DFT results

formula	space group	case	functional	result
L12 VRh3	-	-	PBEsol+DMFT	electronic heat capacity coefficient γ 6.524 mJ/(mol K²)
MoCo8	I4/mmm	-	PBEsol+DMFT	electronic heat capacity coefficient γ 71.577 mJ/(mol K²)
trigonal Rh2In3	P-3m1	-2.4% [0001] uniaxial strain	PBEsol+DMFT	electronic heat capacity coefficient γ 7.965 mJ/(mol K²)
orthorhombic LaZr4N6	Cmcm	-	r2SCAN meta-GGA	energy above hull 0.0 meV/atom; cohesive energy 6.91 eV/atom; states at Fermi level 0.11 per eV per atom; unenhanced Sommerfeld coefficient 2.9 mJ/(mol K²); density 6.69 g/cm³